Computed values

1. rubidium gold iodide RbAuI3 [C2/m], hole carriers: HSE06 + spin-orbit coupling 300 K Seebeck coefficient when doped to 1e+18 carriers per cubic centimeter 507 uV/K, 300 K Seebeck coefficient when doped to 1e+19 carriers per cubic centimeter 311 uV/K, 300 K Seebeck coefficient when doped to 1e+20 carriers per cubic centimeter 137 uV/K, 300 K Seebeck coefficient when doped to 1e+21 carriers per cubic centimeter 40 uV/K
2. YCuSe2 [P3m1]: DFT-r2SCAN effective mass of electrons in the (001) plane 0.57 m_e, electron effective mass along c 2.4 m_e
3. SrIn2Bi2 [Cmcm]: r2SCAN+rVV10 L* (CIELAB colour) 84, color coordinate a* 0.00, b* coordinate in CIELAB colour space -2, metric chroma C*_ab 2
4. A-site-ordered perovskite GdCu3Fe4O12: r2SCAN+U and HSE06 static dielectric constant ε_0 24.8
5. Si2TeSe3 [Cm], (40-1) surface, ending in Se over Se and, on the other side, ending in Se over Te: r2SCAN+rVV10 average surface formation energy 0.13 J/m², directionally averaged mean tensile surface stress f 0.0 N/m
6. Hf4MoZn3 intermetallic [P4/mmm]: DFT-r2SCAN calculated fundamental gap including spin–orbit effects 0.00 eV
7. Sr2SiO4 [P21/m], (010) surface, 14.2 Å film: DFT-HSE06 surface formation energy 0.63 J/m²
8. wolframite-type scandium tantalate, fluorine replacing oxygen (FO), site 4g at 0.24 0.12 0.59: r2SCAN with HSE06 band edges FWHM at 300 K of the luminescence from hole capture by a centre of charge 0 0.70 eV
9. Ti12IrIn3 intermetallic [P4/mmm]: DFT-r2SCAN calculated bandgap energy 0.00 eV
10. protactinium cobalt carbide Pa2CoC2 [I4/mmm]: DFT-r2SCAN 6d-projected local density of states at the Fermi level per eV per protactinium atom 0.31, 5f-projected local density of states at the Fermi level per eV per protactinium atom 0.59, 3d-projected local density of states at the Fermi level per eV per cobalt atom 0.27, 2p-projected local density of states at the Fermi level per eV per carbon atom 0.15
11. iron zinc carbide Fe2ZnC [R3m]: r2SCAN + spin-orbit coupling magnetocrystalline anisotropy constant -0.56 MJ/m³, E_MAE -0.074 meV per magnetic atom, spin magnetization 0.87 T
12. gallium aluminum vanadium oxide GaAlV2O6 [R3]: r2SCAN+U atomic volume 9.7 Å3/atom
13. ScZr2Ir4Zn intermetallic [R-3m]: DFT-r2SCAN net magnetization 0.079 T, spin polarization ratio at the Fermi level 64 %
14. yttrium americium titanium oxide YAm3Ti4O12 [P1]: r2SCAN+U magnetization M 0.30 Bohr magnetons per atom
15. CuHg2TeO6 [C2/m]: DFT-r2SCAN formation energy relative to the convex hull 47 meV/atom, E_coh per atom 3.13 eV/atom, ρ_calc 9.17 g/cm3, formation energy with SOC -0.705 eV/atom
16. V2Sn intermetallic [I4/mmm]: DFT (LDA) density of states within about 0.2 eV of the Fermi energy 0.696 states/eV per atom, Fermi-surface average of v_F 3.251 10⁵ m/s
17. Ag3NbBr2Cl6 [C2/m]: r2SCAN+rVV10 formation energy relative to the convex hull 30 meV/atom, E_coh per atom 3.28 eV/atom, ρ_calc 4.35 g/cm3
18. barium strontium tin sulfide Ba2SrSnS4 [Imma]: r2SCAN+rVV10 shifted to the HSE06 gap calculated absorption onset relative to the band gap 0.44 eV, energy at which direct absorption first reaches 10 per micrometre 3.37 eV, optical absorption coefficient for vertical transitions at a wavelength of 589 nm 0.00 per μm, photovoltaic efficiency limit of a 0.5 μm film from direct optical transitions 6.4 %
19. barium silver tin antimonide Ba2Ag4SnSb3 [P-4m2]: r2SCAN+rVV10 free-carrier plasma energy without interband screening 2.67 eV, lowest principal unscreened plasma frequency 1.57 eV, lowest plasmon energy 11.38 eV, absorptance averaged over the solar spectrum in the opaque limit 50 %, light transmittance τ_v of a 10 nm layer 35 %, bandwidth of hyperbolic dispersion 0.00 eV
20. Cs2TlRuF6 [Fm-3m]: r2SCAN shifted to the HSE06 gap long-wavelength index of refraction 1.66, electronic dielectric constant 2.76, index of refraction at 589 nm 1.68, energy at which direct absorption first reaches 1 per micrometre 4.40 eV, calculated absorption onset relative to the band gap 1.70 eV, energy at which direct absorption first reaches 10 per micrometre 6.42 eV
21. RbGdP4O12 [P21/c]: DFT-r2SCAN K_0 61 GPa
22. Ca6Ag2Al [Immm]: DFT-r2SCAN average QTAIM charge of Ca 1.19 e, average QTAIM charge of Ag -2.28 e, average QTAIM charge of Al -2.60 e
23. barium europium magnesium arsenide BaEuMgAs2 [Cmc21]: r2SCAN+rVV10 plasma frequency ω_p 0.43 eV, Fermi-surface rms average of v_F 1.47 ×10⁵ m/s, ρ·λ 511 ×10⁻¹⁶ Ω m², plasma frequency along the direction where it is lowest 0.27 eV, maximum Drude plasma frequency 0.60 eV, ρ × λ (best axis) 315 ×10⁻¹⁶ Ω m²
24. NbMoZn4 intermetallic [F-43m]: DFT-r2SCAN mean atoms-in-molecules (AIM) basin volume for Nb 15.5 Å³, mean atoms-in-molecules (AIM) basin volume for Mo 17.9 Å³, mean atoms-in-molecules (AIM) basin volume for Zn 12.9 Å³
25. yttrium(III) selenide [Fddd], hole carriers: r2SCAN + spin-orbit coupling (PF/τ)_max (300 K) 5.9 ×10¹⁰ W/(m K² s), (PF/τ)_max (600 K) 14 ×10¹⁰ W/(m K² s), (PF/τ)_max (900 K) 22 ×10¹⁰ W/(m K² s)
26. Al5As4Sb [I-4]: PET-MAD-S 1.6 (machine-learned potential) lowest optical phonon frequency at Γ (imaginary shown as negative) 101.5 cm^-1, directionally averaged lattice thermal conductivity κ_L at 300 K 39.43 W m-1 K-1, lattice thermal conductivity perpendicular to the c axis at 300 K 39.99 W m-1 K-1, c-axis lattice thermal conductivity at 300 K 38.29 W m-1 K-1, isotropic average of the lattice thermal conductivity tensor at 300 K in the absence of isotopic disorder 39.90 W m-1 K-1
27. manganese chromium titanium telluride Mn2CrTiTe6 [R3]: r2SCAN+rVV10 Cr–Te nearest-neighbor distance 2.75 Å, Mn–Te nearest-neighbor distance 2.76 Å, Ti–Te nearest-neighbor distance 2.78 Å
28. ZnGa2 intermetallic [I4/mmm]: DFT-r2SCAN mean atoms-in-molecules (AIM) basin volume for Zn 15.0 Å³, mean atoms-in-molecules (AIM) basin volume for Ga 17.3 Å³
29. Na4Ru(NO2)6·H2O [C2/c]: DFT-r2SCAN DOS effective mass m_d* of the conduction band 3.7 m_e, effective conduction band density of states (300 K) 1.8e+20 cm⁻³, energy separation between the two lowest conduction bands 0.01 eV, effective mass of a hole (m*_h) 37 m_e, m*_DOS,h 17 m_e, N_v at 300 K 1.8e+21 cm⁻³
30. potassium indium plutonium chloride KInPuCl5 [P-1]: r2SCAN+U electric field gradient V_zz at K 1.14 ×10²¹ V/m², EFG asymmetry parameter η at the K site 0.17, magnitude of the K quadrupole coupling constant 1.66 MHz, highest K NQR frequency 0.835 MHz, electric field gradient V_zz at In 2.99 ×10²¹ V/m², EFG asymmetry parameter η at the In site 0.95
31. Cs3Tl2MgBr9 [P-3m1]: r2SCAN+rVV10 density of states at the Fermi level with spin-orbit coupling 0.04 per eV per atom
32. V6Cr2Mo3In intermetallic [Immm], at 3 GPa: DFT-HSE06 atomic volume 13.6 Å3/atom